Simulation summary

We ran r2SCAN meta-GGA on TiPd4Au4 (I4/mmm) and found that its cell volume V (Z = 2) is 288.2 Å³.